Computed values

SrCaB5O9Cl·H2O (P1) by r²SCAN (remark: signs depend on the cell's orientation) → e11 component of the piezoelectric stress tensor -0.31 C/m2, e12 component of the piezoelectric stress tensor -0.03 C/m2, e13 component of the piezoelectric stress tensor -0.24 C/m2, e14 component of the piezoelectric stress tensor -0.16 C/m2, e15 component of the piezoelectric stress tensor -0.06 C/m2, e16 component of the piezoelectric stress tensor 0.13 C/m2
BaAl(BO3)F2 (P-62c) by r²SCAN (remark: signs depend on the cell's orientation) → e11 component of the piezoelectric stress tensor 0.13 C/m2
lanthanum yttriate (C2) by r²SCAN (remark: signs depend on the cell's orientation) → e34 component of the piezoelectric stress tensor -0.02 C/m2, e36 component of the piezoelectric stress tensor -0.02 C/m2
Ti3SnO8 (P2) by r²SCAN (remark: signs depend on the cell's orientation) → e14 component of the piezoelectric stress tensor -0.51 C/m2, e16 component of the piezoelectric stress tensor 1.92 C/m2, e21 component of the piezoelectric stress tensor 0.47 C/m2, e22 component of the piezoelectric stress tensor 1.12 C/m2, e23 component of the piezoelectric stress tensor 0.74 C/m2, e25 component of the piezoelectric stress tensor 0.01 C/m2
AlMnGd3S7 (P6_3) by r2SCAN and HSE06 (remark: signs depend on the cell's orientation) → e14 component of the piezoelectric stress tensor 0.01 C/m2, e15 component of the piezoelectric stress tensor 0.02 C/m2, e31 component of the piezoelectric stress tensor -0.07 C/m2, e33 component of the piezoelectric stress tensor -1.21 C/m2
SrBi5O9 (P1) by r2SCAN+rVV10 and HSE06 (remark: signs depend on the cell's orientation) → e11 component of the piezoelectric stress tensor 2.36 C/m2, e12 component of the piezoelectric stress tensor -0.15 C/m2, e13 component of the piezoelectric stress tensor 0.33 C/m2, e14 component of the piezoelectric stress tensor -0.69 C/m2, e15 component of the piezoelectric stress tensor 0.21 C/m2, e16 component of the piezoelectric stress tensor -0.21 C/m2
In2Zn2S5 (R3m) by r2SCAN+rVV10 and r2SCAN (remark: signs depend on the cell's orientation) → e15 component of the piezoelectric stress tensor -0.11 C/m2, e22 component of the piezoelectric stress tensor -0.03 C/m2, e31 component of the piezoelectric stress tensor -0.20 C/m2, e33 component of the piezoelectric stress tensor -1.10 C/m2
Ca3Al3SbSi2O14 (P321) by r²SCAN (remark: signs depend on the cell's orientation) → e11 component of the piezoelectric stress tensor -0.37 C/m2, e14 component of the piezoelectric stress tensor 0.40 C/m2
CdMgSe2 (Cm) by r2SCAN+rVV10 and r2SCAN (remark: signs depend on the cell's orientation) → e31 component of the piezoelectric stress tensor -0.10 C/m2, e32 component of the piezoelectric stress tensor 0.23 C/m2, e33 component of the piezoelectric stress tensor -0.13 C/m2, e35 component of the piezoelectric stress tensor 0.15 C/m2
CuAu-type copper indium disulfide by r²SCAN (remark: signs depend on the cell's orientation) → e15 component of the piezoelectric stress tensor -0.34 C/m2, e31 component of the piezoelectric stress tensor -0.15 C/m2
Cd2MgO3 (Cc) by r²SCAN (remark: signs depend on the cell's orientation) → e11 component of the piezoelectric stress tensor -0.70 C/m2, e12 component of the piezoelectric stress tensor 0.73 C/m2, e13 component of the piezoelectric stress tensor -0.01 C/m2, e15 component of the piezoelectric stress tensor -0.47 C/m2, e24 component of the piezoelectric stress tensor -0.48 C/m2, e26 component of the piezoelectric stress tensor 0.69 C/m2
Mg4Te3Se (R3m) by r2SCAN+rVV10 and r2SCAN (remark: signs depend on the cell's orientation) → e15 component of the piezoelectric stress tensor 0.09 C/m2, e22 component of the piezoelectric stress tensor -0.13 C/m2, e31 component of the piezoelectric stress tensor 0.08 C/m2, e33 component of the piezoelectric stress tensor -0.21 C/m2
In2AsP (P-4m2) by r2SCAN+rVV10 and r2SCAN (remark: signs depend on the cell's orientation) → e15 component of the piezoelectric stress tensor -0.03 C/m2, e31 component of the piezoelectric stress tensor -0.02 C/m2
Mg3CaSi4O12 (C2) by r²SCAN (remark: signs depend on the cell's orientation) → e14 component of the piezoelectric stress tensor 0.16 C/m2, e16 component of the piezoelectric stress tensor 0.07 C/m2, e21 component of the piezoelectric stress tensor 0.19 C/m2, e22 component of the piezoelectric stress tensor 0.35 C/m2, e23 component of the piezoelectric stress tensor -0.08 C/m2, e25 component of the piezoelectric stress tensor 0.12 C/m2
Sc3AsO7 (C2221) by r²SCAN (remark: signs depend on the cell's orientation) → e14 component of the piezoelectric stress tensor -0.11 C/m2, e25 component of the piezoelectric stress tensor -0.09 C/m2, e36 component of the piezoelectric stress tensor -0.55 C/m2
TaAu3Te4 (P-43m) by r2SCAN+rVV10 and r2SCAN (remark: signs depend on the cell's orientation) → e14 component of the piezoelectric stress tensor -0.16 C/m2
Dy3CuGeS7 (P63) by r²SCAN (remark: signs depend on the cell's orientation) → e14 component of the piezoelectric stress tensor 0.07 C/m2, e15 component of the piezoelectric stress tensor 0.27 C/m2, e31 component of the piezoelectric stress tensor 0.33 C/m2, e33 component of the piezoelectric stress tensor -1.77 C/m2
Sr3Ga3Ge2NbO14 (P321) by r²SCAN (remark: signs depend on the cell's orientation) → e11 component of the piezoelectric stress tensor -0.36 C/m2, e14 component of the piezoelectric stress tensor 0.01 C/m2
AuAgBaGeSe4 (C2) by r2SCAN+rVV10 and r2SCAN (remark: signs depend on the cell's orientation) → e34 component of the piezoelectric stress tensor -0.06 C/m2, e36 component of the piezoelectric stress tensor -0.08 C/m2
AlInSr2S5 (Cmc2_1) by r²SCAN (remark: signs depend on the cell's orientation) → e15 component of the piezoelectric stress tensor 0.06 C/m2, e24 component of the piezoelectric stress tensor 0.06 C/m2, e31 component of the piezoelectric stress tensor -0.14 C/m2, e32 component of the piezoelectric stress tensor 0.60 C/m2, e33 component of the piezoelectric stress tensor -0.06 C/m2
Sr2NO6H3 (P-62m) by r²SCAN (remark: signs depend on the cell's orientation) → e11 component of the piezoelectric stress tensor -0.24 C/m2
Mn2CaSr3O8 (P4mm) by r2SCAN+U and HSE06 (remark: signs depend on the cell's orientation) → e15 component of the piezoelectric stress tensor 0.30 C/m2, e31 component of the piezoelectric stress tensor -0.04 C/m2, e33 component of the piezoelectric stress tensor -0.25 C/m2
strontium dialuminate (Pmn2_1) by r²SCAN (remark: signs depend on the cell's orientation) → e15 component of the piezoelectric stress tensor 0.24 C/m2, e24 component of the piezoelectric stress tensor 0.72 C/m2, e31 component of the piezoelectric stress tensor 0.04 C/m2, e32 component of the piezoelectric stress tensor -0.04 C/m2, e33 component of the piezoelectric stress tensor 1.83 C/m2
RuBi2CaO6 (C2) by r2SCAN and HSE06 (remark: signs depend on the cell's orientation) → e14 component of the piezoelectric stress tensor -2.62 C/m2, e16 component of the piezoelectric stress tensor -2.56 C/m2, e21 component of the piezoelectric stress tensor 2.74 C/m2, e22 component of the piezoelectric stress tensor 7.89 C/m2, e23 component of the piezoelectric stress tensor 3.40 C/m2, e25 component of the piezoelectric stress tensor -1.25 C/m2
ZnMgS2 (P3m1) by r²SCAN (remark: signs depend on the cell's orientation) → e15 component of the piezoelectric stress tensor 0.19 C/m2, e22 component of the piezoelectric stress tensor 0.16 C/m2, e31 component of the piezoelectric stress tensor 0.19 C/m2, e33 component of the piezoelectric stress tensor -0.36 C/m2
SnGe2Si (I-42d) by r²SCAN (remark: signs depend on the cell's orientation) → e14 component of the piezoelectric stress tensor 0.00 C/m2, e36 component of the piezoelectric stress tensor -0.04 C/m2
Ba3Ge6O9N4 (P3) by r²SCAN (remark: signs depend on the cell's orientation) → e11 component of the piezoelectric stress tensor -0.04 C/m2, e14 component of the piezoelectric stress tensor 0.06 C/m2, e15 component of the piezoelectric stress tensor 0.24 C/m2, e22 component of the piezoelectric stress tensor 0.00 C/m2, e31 component of the piezoelectric stress tensor 0.18 C/m2, e33 component of the piezoelectric stress tensor -0.21 C/m2